Simulation summary

SrAu<sub>2</sub>B<sub>2</sub> in Fddd by PET-OMat-S (machine-learned potential) (remark: doubtful: it relaxed to a cell whose proportions differ from the given one's by over 8%; without LO-TO splitting) -> ω<sub>max</sub>(Γ) 494 cm⁻¹
Lu<sub>3</sub>BiO<sub>3</sub> in C2/m by r²SCAN shifted to the HSE06 gap -> n (E ∥ b, λ = 589 nm) 2.67, refractive index at 589 nm in a direction 15° from the a axis 3.01, refractive index at 43° from [001] at a wavelength of 589 nm 3.41
NbCrNi<sub>14</sub> in P4/mmm by BEEF-vdW -> density of electronic states g(E) within roughly 0.4 eV on either side of the Fermi level 1.441 states/eV per atom, spin polarization ratio near the Fermi energy -15.90 %, maximum atom-resolved spin moment 1.524 μ_B
RuIrGaSi in F-43m by r2SCAN meta-GGA -> imaginary part of the dielectric constant due to interband transitions at 3 eV 16, imaginary part of the dielectric constant due to interband transitions at 5 eV 8.7
Mn<sub>2</sub>PtPdNi<sub>2</sub> in P4/mmm, under 2 GPa pressure by DFT (PBEsol) -> net magnetic moment μ 1.5 Bohr magnetons per atom
Li2PdCl5 in Cmcm by r²SCAN+rVV10 -> unscreened intraband plasma energy 2.53 eV, minimum Drude plasma frequency over polarization directions 0.12 eV, position of the lowest plasmon resonance 2.55 eV, interband transition threshold 2.42 eV, spectral width of the transmission window above the plasmon 0.00 eV, solar absorptivity of the opaque material 65 %
PtIn<sub>4</sub>Ga in I4<sub>1</sub>/amd by r2SCAN meta-GGA -> DOS(E<sub>F</sub>) 0.34 per eV per atom
La3IrGa3Sn2 in P-62m by r2SCAN meta-GGA -> N_5p(E<sub>F</sub>) of Sn in states/(eV·Sn atom) 0.13
NaNiAlF6 in P42nm by r²SCAN+U -> net magnetic moment μ 0.0 Bohr magnetons per atom
BiRuTe in P2<sub>1</sub>/c by r²SCAN + SOC (remark: The undoped crystal's own electrons and holes change the coefficient by 10 μV/K or more up to 10¹⁹ per cm³ at 600 K and up to 10²⁰ at 900 K, and the second set's often at heavier doping and lower temperature too. Those values, of which some even have their sign reversed, hang on the gap, and on giving electrons and holes the same relaxation time. r2SCAN usually makes a gap too narrow. HSE06 gives these bands a gap of 0.76 eV) -> relaxation-time-normalized conductivity at 300 K (undoped, third-highest principal value) 0.00056 ×10¹⁸ per Ω m s, relaxation-time-normalized conductivity at 600 K (undoped, third-highest principal value) 0.092 ×10¹⁸ per Ω m s, relaxation-time-normalized conductivity at 900 K (undoped, third-highest principal value) 0.70 ×10¹⁸ per Ω m s
La2Pd2PBiO2 in P4mm by HSE06 hybrid DFT -> density of electronic states g(E) within roughly 0.2 eV on either side of the Fermi level 0.354 states/eV per atom
Li<sub>2</sub>PtH<sub>6</sub> in Fm-3m, interstitial H by HSE06 hybrid DFT (remark: further charges may be stable) -> (+/-) transition level above the valence band 3.19 eV, (+/-) transition level below the conduction band 0.70 eV
C<sub>6</sub>H<sub>8</sub>AgIN<sub>2</sub> in P-1, conduction electrons by r²SCAN + SOC -> thermopower at 900 K for a doping level of 1e+18 cm⁻³ -728 uV/K, thermopower at 900 K for a doping level of 1e+19 cm⁻³ -530 uV/K, thermopower at 900 K for a doping level of 1e+20 cm⁻³ -331 uV/K, thermopower at 900 K for a doping level of 1e+21 cm⁻³ -135 uV/K
(010)-oriented PdSbO<sub>4</sub> surface in Cmmm by r²SCAN+rVV10 -> surface energy σ 0.6 J/m^2
BaBi<sub>6</sub>O<sub>4</sub>(PO<sub>4</sub>)<sub>4</sub> in P-1, temp. 300 K by r2SCAN meta-GGA -> median mean free path of heat carriers 4.6 nm, median v<sub>g</sub> of heat-carrying phonons 1.7 km s⁻¹, thermal-conductivity-weighted median phonon lifetime 3.1 ps
hexagonal Ta<sub>2</sub>GaC(0001) covered by tetragonal Y<sub>2</sub>BiO<sub>2</sub>(001) by r²SCAN+rVV10 -> work of separation W<sub>sep</sub> 3.03 J/m^2, minimum distance across the interface d<sub>min</sub> 2.80 Å, contact potential 0.00823 eV
Ca<sub>8</sub>Mg<sub>2</sub>Cu in C2/m by r2SCAN meta-GGA -> abs(C<sub>Q</sub>) for Cu 25.1 MHz, highest Cu NQR frequency 13.1 MHz
CaYGaGe in Amm2 by r2SCAN meta-GGA -> calcium electric field gradient (V<sub>zz</sub>) -0.94 ×10²¹ V/m², asymmetry parameter η of the Ca EFG tensor 0.78, abs(C<sub>Q</sub>) for Ca 0.932 MHz, highest Ca NQR frequency 0.187 MHz, yttrium electric field gradient (V<sub>zz</sub>) -1.97 ×10²¹ V/m², asymmetry parameter η of the Y EFG tensor 0.24
HfFe4As2 in P42/mnm by r2SCAN meta-GGA -> μ<sub>0M</sub> 1.16 T, degree of spin polarisation at the Fermi energy -58 %
K3LiP2O7 in C2221, holes by r²SCAN + SOC (remark: The holes are so heavy that they may hop rather than move in bands, which the calculation assumes) -> thermopower at 900 K for a doping level of 1e+18 cm⁻³ 849 uV/K, thermopower at 900 K for a doping level of 1e+19 cm⁻³ 650 uV/K, thermopower at 900 K for a doping level of 1e+20 cm⁻³ 452 uV/K, thermopower at 900 K for a doping level of 1e+21 cm⁻³ 252 uV/K
Fe<sub>3</sub>Ni<sub>4</sub>Zn in P4/mmm, double counting: fixed, bands: r2scan, kelvin: 600 by r²SCAN+DMFT at 600 K with a fixed double counting -> minimum of the magnetic-ion character at the VBM and at the CBM (DMFT, 0 if gapless or if the gap is set by a wide band) 0.00 %, DMFT lasting moment m averaged over the Fe sites 2.17 μ_B
AgAsSe<sub>2</sub> in R-3m by r2SCAN meta-GGA -> slope of ω(P) for the highest-energy phonon 2.9 cm-1/GPa, mode gamma of the highest-energy phonon 1.03, lowest mode Grüneisen parameter γ<sub>i</sub>, excluding modes below 50 cm-1 1.03, bulk modulus B 71 GPa
InTi3N2 in P63/mmc by r2SCAN meta-GGA -> net magnetic moment μ 0.0 Bohr magnetons per atom
BaCo<sub>2</sub>Sn<sub>2</sub>O<sub>7</sub> in C2/m by HSE06 hybrid DFT -> theoretical minimum vertical gap between the valence and conduction bands 2.23 eV, theoretical E<sub>g</sub> (with SOC) 2.21 eV
oxammite (C<sub>2</sub>H<sub>10</sub>N<sub>2</sub>O<sub>5</sub>), under 8 GPa pressure by r²SCAN+D3(BJ) -> longest C–neighbour distance in the first coordination sphere 1.252 Å, volume strain ε<sub>V</sub> -17.61 %
NdZr3Ta2 in Pm, no spin by r2SCAN meta-GGA -> crystallographic density D<sub>x</sub> 9.17 g/cc, DOS at E<sub>F</sub> 1.062 per eV per atom
RbAuPo in Pmma by r²SCAN+rVV10 -> distance between the nearest gold and polonium atoms 2.72 Å, distance between the nearest rubidium and gold atoms 3.60 Å
Cd3ZnSTeSe2 in Amm2 by DFT (PBEsol) -> ΔH<sub>f</sub> -0.5 eV per atom
Ge<sub>4</sub>Se<sub>3</sub>S in P-1, interstitial S by r²SCAN+rVV10 with HSE06 band edges (remark: further charges may be stable) -> (2+/0) transition level above the valence band 0.11 eV, (2+/0) transition level below the conduction band 1.34 eV, (0/2-) transition level above the valence band 1.00 eV, (0/2-) transition level below the conduction band 0.46 eV
MgFeInO<sub>4</sub> in Imma, temp. 300 K by r²SCAN+U -> median mean free path of heat carriers 150 nm, median v<sub>g</sub> of heat-carrying phonons 3.6 km s⁻¹, thermal-conductivity-weighted median phonon lifetime 37 ps
Hf<sub>2</sub>N<sub>2</sub>Se in P6<sub>3</sub>/mmc, under biaxial strain of +0.75% in the (0001) plane by r2SCAN meta-GGA -> wavenumber of the lowest-lying optical phonon at the Brillouin zone centre (negative if imaginary) 51.25 cm⁻¹
Mn<sub>3</sub>Cr<sub>2</sub>Ti(PO<sub>4</sub>)<sub>6</sub> in P1 by r²SCAN+U -> mean atoms-in-molecules (AIM) basin volume for Mn 8.5 Å³, mean atoms-in-molecules (AIM) basin volume for Cr 8.8 Å³, mean atoms-in-molecules (AIM) basin volume for Ti 6.8 Å³, mean atoms-in-molecules (AIM) basin volume for P 2.8 Å³, mean atoms-in-molecules (AIM) basin volume for O 14.8 Å³